First-principles data

Within DFT (PBEsol), orthorhombic Au1 In5 (No. 65) is found to have a volume of the unit cell of 282.5 Å³ and a number of formula units Z of 2.
La3GaC (Pnma) was studied in r2SCAN meta-GGA, where its volume of the unit cell equals 549.8 Å³ and its number of formula units Z equals 4.
Within r2SCAN meta-GGA, HfZr4TiN6 (P4mm) is found to have a volume of the unit cell of 139.5 Å³, a number of formula units Z of 1 and a volume per atom of 11.63 Å³.
Within DFT (PBEsol), Li4Co (I4/m) is found to have a volume of the unit cell of 148.7 Å³ and a number of formula units Z of 2.
Within DFT (PBE), cubic Cu1 Sc1 Sn1 (No. 216) is found to have a volume of the unit cell of 243.0 Å³, a number of atoms in the cell of 12 and a volume per atom of 20.25 Å³.
Within DFT-LDA, ZnCdSi2P3As (P1) is found to have a volume of the unit cell (8 atoms) of 160.4 Å³ and a volume per atom of 20.05 Å³.
Ir2PtCoSi4 (Pm) was studied in DFT-LDA, where its volume of the unit cell (8 atoms) equals 107.9 Å³.
rhombohedral O2 Pb1 Zn1 (No. 166) was studied in DFT-LDA, where its volume of the unit cell (hexagonal axes, 24 atoms) equals 357.6 Å³.
Within HSE06+D3, TlSbO2 (Imma) is found to have a volume of the unit cell of 308.2 Å³, a number of atoms in the cell of 16 and a volume per atom of 19.26 Å³.
Within r2SCAN meta-GGA, orthorhombic Rh5 Ta3 (No. 38) is found to have a volume of the unit cell of 242.0 Å³ and a number of formula units Z of 2.
orthorhombic Cd1 Cu2 Ge3 Sr2 (No. 38) was studied in DFT (PBEsol), where its volume of the unit cell equals 338.4 Å³, its number of formula units Z equals 2 and its volume per atom equals 21.15 Å³.
Within DFT (PBEsol), rhombohedral F6 Os1 Rb1 (No. 166) is found to have a volume of the unit cell (hexagonal axes) of 406.3 Å³, a number of formula units Z of 3 and a volume per atom of 16.93 Å³.
Within SevenNet-0 (machine-learned potential), rhombohedral Au2 Pd1 Sn4 (No. 166) (remark: doubtful: it relaxed to a cell whose proportions differ from the given one's by over 8%) is found to have a volume of the unit cell (hexagonal axes) of 502.5 Å³ and a number of atoms in the cell of 21.
Within r2SCAN meta-GGA, tetragonal Ag1 Au1 Cu2 (No. 123) is found to have a volume of the unit cell of 57.79 Å³ and a number of atoms in the cell of 4.
monoclinic Am2 F8 Fr1 (No. 12) was studied in r2SCAN meta-GGA, where its volume of the unit cell (Z = 2) equals 365.9 Å³.
Within DFT-LDA, Ca2O2BrCl2 (C2/m) is found to have a volume of the unit cell (Z = 2) of 280.3 Å³.
triclinic Bi9 S2 Se4 (No. 2) was studied in PET-OMAD-S (machine-learned potential), where its volume of the unit cell equals 426.7 Å³ and its number of formula units Z equals 1.
monoclinic Ag1 La1 Pb1 Se3 (No. 11) was studied in DFT (PBEsol), where its volume of the unit cell equals 325.0 Å³ and its number of atoms in the cell equals 12.
Within PW91, ZnIn2Se4 (Aem2) is found to have a volume of the unit cell (Z = 4) of 783.3 Å³.
Within r2SCAN meta-GGA, tetragonal Hg1 Li2 O4 Si1 (No. 121) is found to have a volume of the unit cell of 177.1 Å³ and a number of atoms in the cell of 16.
Within optB86b-vdW, rhombohedral Hg1 O2 Pt1 (No. 166) is found to have a volume of the unit cell (hexagonal axes, Z = 3) of 196.0 Å³ and a volume per atom of 16.33 Å³.
tetragonal Nb8 Re1 (No. 139) was studied in DFT-LDA, where its volume of the unit cell equals 305.8 Å³ and its number of atoms in the cell equals 18.
Pt6Al7InSi (P1) was studied in HSE06 hybrid DFT, where its volume of the unit cell (Z = 1) equals 243.4 Å³.
Within DFT (PBEsol), orthorhombic Mg1 O3 Sn1 (No. 63) is found to have a volume of the unit cell (Z = 4) of 217.2 Å³.